DFT results

With PBEsol+DMFT, we obtain for Co5AlCu [I4mm] (-0.8% biaxial strain in the (001) plane) a γ of 66.507 mJ/(mol K²). Calculations on AlB2-type VB2 [P6/mmm] with PBEsol+DMFT yield a γ of 3.504 mJ/(mol K²). As measured, it has a Sommerfeld coefficient of 4.83 mJ/(mol K²). Calculations on the Hf-Ti-Sn compound Hf3TiSn2 [Fmm2, orthorhombic] with PBEsol+DMFT yield a γ of 5.736 mJ/(mol K²). Calculations on Ti4CoCu8Al3 [P4/mmm] (-1.6% biaxial strain in the (001) plane) with PBEsol+DMFT yield a γ of 58.34 mJ/(mol K²). With PBEsol+DMFT, we obtain for the Hf-Ti-Ta-Pd compound HfTiTaPd [P4mm, tetragonal] a γ of 9.664 mJ/(mol K²). Calculations on the Nb-Co compound Nb2Co [P-3m1, trigonal] with PBEsol+DMFT yield a γ of 23.424 mJ/(mol K²). With PBEsol+DMFT, we obtain for the tantalum hafnium vanadium carbide Ta2HfVC3 [P1, triclinic] a γ of 8.323 mJ/(mol K²). With PBEsol+DMFT, we obtain for the Ni-Cu-Al compound NiCuAl3 [Imm2, orthorhombic] a γ of 3.450 mJ/(mol K²). Calculations on TiZnIn2 [P4/mmm] (on the lattice of ScZnIn2) with PBEsol+DMFT yield a γ of 4.544 mJ/(mol K²). With PBEsol+DMFT, we obtain for the lanthanum iron germanide La3Fe2Ge4 [C2/m, monoclinic] (shear strain of +1.2% between the [100] and [010] directions) a γ of 25.821 mJ/(mol K²). With PBEsol+DMFT, we obtain for the (100) facet of WTiSiGe3 [C2, monoclinic] (8.4 Å thick) a γ of 8.550 mJ/(mol K²). Calculations on the (110) surface of TiVAl2 [P4/mmm] (3.8 Å film) with PBEsol+DMFT yield a γ of 38.996 mJ/(mol K²). With PBEsol+DMFT, we obtain for CrB-type MnB (under biaxial strain of +0.8% in the (010) plane) a γ of 20.38 mJ/(mol K²). As measured, unstrained MnB (Pnma) has a Sommerfeld coefficient of 5.48 mJ/(mol K²). With PBEsol+DMFT, we obtain for the Pt-Ni compound Pt5Ni7 [C2/m, monoclinic] a γ of 116.05 mJ/(mol K²). With PBEsol+DMFT, we obtain for the hafnium vanadium antimonide Hf6VSb2 [P-62m, hexagonal] (shear strain of +3.6% between the [1-100] and [0001] directions) a γ of 19.197 mJ/(mol K²). Calculations on Ti3W2Ru [P4/mmm] with PBEsol+DMFT yield a γ of 17.100 mJ/(mol K²). With PBEsol+DMFT, we obtain for the Ta-Nb-Ru compound Ta2NbRu [Fm-3m, cubic] a γ of 6.604 mJ/(mol K²). Calculations on the cobalt copper oxide Co3CuO [Pm-3m, cubic] with PBEsol+DMFT yield a γ of 155.55 mJ/(mol K²). Calculations on the Ti-Cu-Ni compound Ti4Cu3Ni3 [Cmme, orthorhombic] (2/2 SL) with PBEsol+DMFT yield a γ of 24.59 mJ/(mol K²). Calculations on the Sc-Co-Ir compound Sc2Co3Ir [R-3m, rhombohedral] with PBEsol+DMFT yield a γ of 18.132 mJ/(mol K²). Calculations on Tl-2212 (Ba2CaCu2Tl2O8) (+1.6% uniaxial deformation along [100]) with PBEsol+DMFT yield a γ of 5.17 mJ/(mol K²). With PBEsol+DMFT, we obtain for the magnesium nickel carbide Mg2Ni4C [I41/amd, tetragonal] a γ of 12.033 mJ/(mol K²). With PBEsol+DMFT, we obtain for FeB [Cmcm] (+4.5% shear strain between [100] and [001]) a γ of 28.16 mJ/(mol K²). When unstrained FeB (Pnma) is measured, the Sommerfeld coefficient is 10.33 mJ/(mol K²). Calculations on the Ta-W-Mo compound Ta6WMo [Pmmm, orthorhombic] with PBEsol+DMFT yield a γ of 21.184 mJ/(mol K²).